Task: estimate the r²SCAN result for Li3PaU2S6 (C2/m).
Answer: electrons per atom (filled shells, Pa 6d) 2.6, electrons per atom (filled shells, Pa 5f) 1.8, band centre from the Fermi level (filled shells, Pa 5f) -1.52 eV, electrons per atom (filled shells, U 6d) 2.3, electrons per atom (filled shells, U 5f) 3.0 and band centre from the Fermi level (filled shells, U 5f) -1.05 eV

Q: What does r²SCAN+rVV10 give for Ba2ZnS3 (Pnma)?
A: The electrons per atom (filled shells, Ba 5p) is 6.0, the band centre from the valence band top (filled shells, Ba 5p) is -11.83 eV, the electrons per atom (filled shells, Zn 3d) is 10, the band centre from the valence band top (filled shells, Zn 3d) is -6.05 eV, the electrons per atom (filled shells, S 3p) is 5.4 and the band centre from the valence band top (filled shells, S 3p) is -1.46 eV.

Q: What does r²SCAN give for LiAgBaF6 (P312)?
A: The electrons per atom (filled shells, Ag 4d) is 8.9, the band centre from the valence band top (filled shells, Ag 4d) is -3.48 eV, the electrons per atom (filled shells, Ba 5p) is 5.9, the band centre from the valence band top (filled shells, Ba 5p) is -9.41 eV, the electrons per atom (filled shells, F 2p) is 5.7 and the band centre from the valence band top (filled shells, F 2p) is -2.27 eV.

Task: estimate the r²SCAN+rVV10 result for Mn5Te8 (P-3m1).
Answer: electrons per atom (filled shells, Mn 3d) 5.5, band centre from the Fermi level (filled shells, Mn 3d) -3.64 eV, electrons per atom (filled shells, Te 5s) 1.9, band centre from the Fermi level (filled shells, Te 5s) -11.44 eV, electrons per atom (filled shells, Te 5p) 4.5 and band centre from the Fermi level (filled shells, Te 5p) -3.02 eV

Task: estimate the r²SCAN+U result for CdZnNi2F8 (Cmmm).
Answer: electrons per atom (filled shells, Cd 4d) 9.9, band centre from the valence band top (filled shells, Cd 4d) -5.43 eV, electrons per atom (filled shells, Zn 3d) 10, band centre from the valence band top (filled shells, Zn 3d) -3.16 eV, electrons per atom (filled shells, Ni 3d) 8.1 and band centre from the valence band top (filled shells, Ni 3d) -1.65 eV

Q: What does r²SCAN give for La13Gd3O24 (C2)?
A: The electrons per atom (filled shells, Gd 4f) is 7.1, the band centre from the valence band top (filled shells, Gd 4f) is -1.96 eV, the electrons per atom (filled shells, O 2p) is 4.8 and the band centre from the valence band top (filled shells, O 2p) is -1.15 eV.

Q: What does r²SCAN give for Sc2CoSn6 (Cmmm)?
A: The electrons per atom (filled shells, Sc 3d) is 1.9, the band centre from the Fermi level (filled shells, Sc 3d) is -1.61 eV, the electrons per atom (filled shells, Co 3d) is 8.1, the band centre from the Fermi level (filled shells, Co 3d) is -1.34 eV, the electrons per atom (filled shells, Sn 5s) is 1.4 and the band centre from the Fermi level (filled shells, Sn 5s) is -7.40 eV.

Task: estimate the r²SCAN result for Pd9AuIn2 (P4/mmm).
Answer: electrons per atom (filled shells, Pd 4d) 9.4, band centre from the Fermi level (filled shells, Pd 4d) -2.45 eV, electrons per atom (filled shells, Au 5d) 9.7, band centre from the Fermi level (filled shells, Au 5d) -4.21 eV, electrons per atom (filled shells, In 5s) 1.1 and band centre from the Fermi level (filled shells, In 5s) -6.26 eV

Q: What does r²SCAN give for KNa2CuF8 (P-1)?
A: The electrons per atom (filled shells, K 3p) is 6.0, the band centre from the valence band top (filled shells, K 3p) is -9.58 eV, the electrons per atom (filled shells, Cu 3d) is 8.6, the band centre from the valence band top (filled shells, Cu 3d) is -4.28 eV, the electrons per atom (filled shells, F 2p) is 5.5 and the band centre from the valence band top (filled shells, F 2p) is -1.87 eV.

Task: estimate the r²SCAN result for Sc2ZrOs3Si3 (Amm2).
Answer: electrons per atom (filled shells, Sc 3d) 2.0, band centre from the Fermi level (filled shells, Sc 3d) -2.63 eV, electrons per atom (filled shells, Zr 4d) 3.1, band centre from the Fermi level (filled shells, Zr 4d) -3.06 eV, electrons per atom (filled shells, Os 5d) 7.1 and band centre from the Fermi level (filled shells, Os 5d) -3.02 eV

Q: What does r²SCAN give for CsLaO2 (P63/mmc)?
A: The electrons per atom (filled shells, O 2p) is 4.9 and the band centre from the valence band top (filled shells, O 2p) is -0.85 eV.

Q: What does r²SCAN give for MgCrVS4 (Imma)?
A: The electrons per atom (filled shells, Cr 3d) is 4.6, the band centre from the valence band top (filled shells, Cr 3d) is -2.42 eV, the electrons per atom (filled shells, V 3d) is 3.5, the band centre from the valence band top (filled shells, V 3d) is -1.94 eV, the electrons per atom (filled shells, S 3p) is 4.9 and the band centre from the valence band top (filled shells, S 3p) is -3.22 eV.

Q: What does r²SCAN give for Ba3Ag4Al4 (I-43m)?
A: The electrons per atom (filled shells, Ba 5p) is 6.0, the band centre from the Fermi level (filled shells, Ba 5p) is -14.07 eV, the electrons per atom (filled shells, Ag 4d) is 9.8, the band centre from the Fermi level (filled shells, Ag 4d) is -5.32 eV, the electrons per atom (filled shells, Al 3p) is 2.8 and the band centre from the Fermi level (filled shells, Al 3p) is -2.52 eV.

Q: What does r²SCAN+rVV10 give for GaHCl2 (C2/c)?
A: The electrons per atom (filled shells, Ga 4s) is 1.0, the band centre from the valence band top (filled shells, Ga 4s) is -5.61 eV, the electrons per atom (filled shells, Ga 4p) is 1.5, the electrons per atom (filled shells, H 1s) is 1.0, the band centre from the valence band top (filled shells, H 1s) is -1.85 eV and the electrons per atom (filled shells, Cl 3p) is 5.4.

Task: estimate the r²SCAN result for Gd11Ni4In9 (Cmmm).
Answer: electrons per atom (filled shells, In 5s) 1.1, band centre from the Fermi level (filled shells, In 5s) -5.74 eV, electrons per atom (filled shells, In 5p) 2.2 and band centre from the Fermi level (filled shells, In 5p) -2.04 eV

Q: What does r²SCAN+rVV10 give for C28H24CoN6O8 (P-1)?
A: The electrons per atom (filled shells, N 2p) is 3.6, the band centre from the valence band top (filled shells, N 2p) is -5.13 eV, the electrons per atom (filled shells, H 1s) is 0.6, the band centre from the valence band top (filled shells, H 1s) is -7.20 eV, the electrons per atom (filled shells, Co 3d) is 7.2 and the band centre from the valence band top (filled shells, Co 3d) is -1.77 eV.

Q: What does r²SCAN give for Sc4SnCSb (Cmcm)?
A: The electrons per atom (filled shells, C 2p) is 3.5, the band centre from the Fermi level (filled shells, C 2p) is -3.17 eV, the electrons per atom (filled shells, Sb 5s) is 1.6, the band centre from the Fermi level (filled shells, Sb 5s) is -10.16 eV, the electrons per atom (filled shells, Sb 5p) is 4.0 and the band centre from the Fermi level (filled shells, Sb 5p) is -3.38 eV.

Task: estimate the r²SCAN+rVV10 result for ZnInGaTe2S2 (C2).
Answer: electrons per atom (filled shells, Zn 3d) 10, band centre from the valence band top (filled shells, Zn 3d) -6.83 eV, electrons per atom (filled shells, In 5s) 1.0, band centre from the valence band top (filled shells, In 5s) -6.23 eV, electrons per atom (filled shells, In 5p) 1.6 and electrons per atom (filled shells, Ga 4s) 1.0

Task: estimate the r²SCAN+rVV10 result for C15H16ClNO2S (P-1).
Answer: electrons per atom (filled shells, C 2p) 2.9, band centre from the valence band top (filled shells, C 2p) -4.38 eV, electrons per atom (filled shells, H 1s) 0.7, band centre from the valence band top (filled shells, H 1s) -5.07 eV, electrons per atom (filled shells, O 2p) 4.8 and band centre from the valence band top (filled shells, O 2p) -3.51 eV

Q: What does r²SCAN give for LaGa3 (P63/mmc)?
A: The electrons per atom (filled shells, La 5d) is 2.3, the band centre from the Fermi level (filled shells, La 5d) is -2.16 eV, the electrons per atom (filled shells, La 4f) is 0.1, the band centre from the Fermi level (filled shells, La 4f) is -1.44 eV, the electrons per atom (filled shells, Ga 4s) is 1.1 and the band centre from the Fermi level (filled shells, Ga 4s) is -5.82 eV.

Task: estimate the r²SCAN+rVV10 result for La4GeBiSe2 (P2/m).
Answer: electrons per atom (filled shells, La 5d) 2.0, electrons per atom (filled shells, La 4f) 0.2, band centre from the Fermi level (filled shells, La 4f) -1.92 eV, electrons per atom (filled shells, Ge 4s) 1.4, band centre from the Fermi level (filled shells, Ge 4s) -7.59 eV and electrons per atom (filled shells, Ge 4p) 3.1

Task: estimate the r²SCAN result for Nb6SnBi (Pm-3).
Answer: electrons per atom (filled shells, Nb 4d) 4.3, band centre from the Fermi level (filled shells, Nb 4d) -1.69 eV, electrons per atom (filled shells, Sn 5s) 1.2, band centre from the Fermi level (filled shells, Sn 5s) -8.26 eV, electrons per atom (filled shells, Sn 5p) 2.8 and band centre from the Fermi level (filled shells, Sn 5p) -3.05 eV

Q: What does r²SCAN give for Pb2TmSbO6 (C2/c)?
A: The electrons per atom (filled shells, Sb 5s) is 0.7, the band centre from the valence band top (filled shells, Sb 5s) is -7.94 eV, the electrons per atom (filled shells, Sb 5p) is 1.1, the band centre from the valence band top (filled shells, Sb 5p) is -4.66 eV, the electrons per atom (filled shells, O 2p) is 5.0 and the band centre from the valence band top (filled shells, O 2p) is -2.30 eV.

Q: What does r²SCAN+rVV10 give for Cs4IrH6 (R-3c)?
A: The electrons per atom (filled shells, Cs 5p) is 6.0, the band centre from the Fermi level (filled shells, Cs 5p) is -10.82 eV, the electrons per atom (filled shells, Ir 5d) is 8.2, the band centre from the Fermi level (filled shells, Ir 5d) is -3.12 eV, the electrons per atom (filled shells, H 1s) is 1.4 and the band centre from the Fermi level (filled shells, H 1s) is -4.37 eV.

Task: estimate the r²SCAN result for AgCuSe4 (P2/c).
Answer: electrons per atom (filled shells, Ag 4d) 9.8, band centre from the Fermi level (filled shells, Ag 4d) -3.96 eV, electrons per atom (filled shells, Cu 3d) 9.5, band centre from the Fermi level (filled shells, Cu 3d) -3.45 eV, electrons per atom (filled shells, Se 4p) 4.3 and band centre from the Fermi level (filled shells, Se 4p) -3.45 eV

Q: What does r²SCAN give for SrAg2F6 (P21/m)?
A: The electrons per atom (filled shells, Ag 4d) is 9.3, the band centre from the valence band top (filled shells, Ag 4d) is -2.07 eV, the electrons per atom (filled shells, F 2p) is 5.7 and the band centre from the valence band top (filled shells, F 2p) is -2.65 eV.

Task: estimate the r²SCAN result for RuRh5Ga6 (Immm).
Answer: electrons per atom (filled shells, Ru 4d) 7.6, band centre from the Fermi level (filled shells, Ru 4d) -2.59 eV, electrons per atom (filled shells, Rh 4d) 8.4, band centre from the Fermi level (filled shells, Rh 4d) -3.12 eV, electrons per atom (filled shells, Ga 4s) 1.0 and band centre from the Fermi level (filled shells, Ga 4s) -8.16 eV

Task: estimate the r²SCAN+rVV10 result for RbK2VSe4 (I-42m).
Answer: electrons per atom (filled shells, Se 4p) 4.8 and band centre from the valence band top (filled shells, Se 4p) -1.51 eV

Task: estimate the r²SCAN result for La6FeAu2 (P21/c).
Answer: electrons per atom (filled shells, Au 5d) 9.5 and band centre from the Fermi level (filled shells, Au 5d) -4.99 eV

Task: estimate the r²SCAN result for ZrNiAuIn (F-43m).
Answer: electrons per atom (filled shells, Zr 4d) 3.2, band centre from the Fermi level (filled shells, Zr 4d) -2.65 eV, electrons per atom (filled shells, Ni 3d) 8.9, band centre from the Fermi level (filled shells, Ni 3d) -1.50 eV, electrons per atom (filled shells, Au 5d) 9.5 and band centre from the Fermi level (filled shells, Au 5d) -5.60 eV

Task: estimate the r²SCAN result for TaNiAu (Imm2).
Answer: electrons per atom (filled shells, Ta 5d) 4.1, band centre from the Fermi level (filled shells, Ta 5d) -3.04 eV, electrons per atom (filled shells, Ni 3d) 8.9, band centre from the Fermi level (filled shells, Ni 3d) -2.08 eV, electrons per atom (filled shells, Au 5d) 9.5 and band centre from the Fermi level (filled shells, Au 5d) -5.96 eV

Task: estimate the r²SCAN+rVV10 result for BPN3H9 (P21/c).
Answer: electrons per atom (filled shells, B 2p) 2.9, band centre from the valence band top (filled shells, B 2p) -1.82 eV, electrons per atom (filled shells, P 3p) 1.9, band centre from the valence band top (filled shells, P 3p) -5.21 eV, electrons per atom (filled shells, N 2p) 4.4 and band centre from the valence band top (filled shells, N 2p) -4.28 eV